C12H10Cl2N2O6 (P-1, no. 2) was studied in hybrid DFT (HSE06), where its calculated bandgap energy equals 3.90 eV.

Within r²SCAN+U, RbTlCoO3 (P-1) is found to have an E_above_hull of 94 meV per atom, a density of 6.16 g/cm3 and a heat of formation with spin-orbit effects included of -1.119 eV/atom.

Within r²SCAN+rVV10, Tl3Cr2ZrSe6 (C2/m, no. 12) is found to have a density of states at the Fermi level with spin-orbit coupling of 0.21 per eV per atom.

the Ba2ThAg2Se5(010) surface (C2/m, no. 12) (t_film = 8.7 Å) was studied in PET-OMat-S (machine-learned potential), where its surface formation energy equals 0.47 J m-2.